Q: What does r²SCAN + spin-orbit coupling give for Ag2MgGeTe4 [I-42m] (remark: The undoped crystal's own electrons and holes change the coefficient by 10 μV/K or more up to 10¹⁸ per cm³ at 300 K, up to 10¹⁹ at 600 K and up to 10²⁰ at 900 K, and the second set's often at heavier doping and lower temperature too. Those values, of which some even have their sign reversed, hang on the gap, and on giving electrons and holes the same relaxation time. r2SCAN usually makes a gap too narrow. HSE06 gives these bands a gap of 0.60 eV)?
A: The intrinsic σ/τ along the a axis at room temperature is 0.017 ×10¹⁸ per Ω m s, the intrinsic σ/τ along the a axis at 600 K is 0.33 ×10¹⁸ per Ω m s, the intrinsic σ/τ along the a axis at 900 K is 1.4 ×10¹⁸ per Ω m s, the intrinsic σ/τ along c at room temperature is 0.014 ×10¹⁸ per Ω m s, the intrinsic σ/τ along c at 600 K is 0.25 ×10¹⁸ per Ω m s and the intrinsic σ/τ along c at 900 K is 0.95 ×10¹⁸ per Ω m s.

Task: estimate the HSE06 + spin-orbit coupling result for NbP2 [C2/m].
Answer: undoped conductivity-to-relaxation-time ratio in the third most conductive principal direction at room temperature 6.5 ×10¹⁸ per Ω m s, undoped conductivity-to-relaxation-time ratio in the third most conductive principal direction at 600 K 8.2 ×10¹⁸ per Ω m s and undoped conductivity-to-relaxation-time ratio in the third most conductive principal direction at 900 K 11 ×10¹⁸ per Ω m s

Task: estimate the r²SCAN + spin-orbit coupling result for BiCuZrS4 [Imma] (remark: The undoped crystal's own electrons and holes change the coefficient by 10 μV/K or more up to 10¹⁹ per cm³ at 600 K and up to 10²⁰ at 900 K, and the second set's often at heavier doping and lower temperature too. Those values, of which some even have their sign reversed, hang on the gap, and on giving electrons and holes the same relaxation time. r2SCAN usually makes a gap too narrow. HSE06 gives these bands a gap of 0.87 eV).
Answer: intrinsic σ/τ along c at room temperature 0.00063 ×10¹⁸ per Ω m s, intrinsic σ/τ along c at 600 K 0.075 ×10¹⁸ per Ω m s and intrinsic σ/τ along c at 900 K 0.43 ×10¹⁸ per Ω m s

Task: estimate the HSE06 + spin-orbit coupling result for WMo2Se6 [P3m1].
Answer: 900 K conductivity-to-relaxation-time ratio (undoped) 0.0030 ×10¹⁸ per Ω m s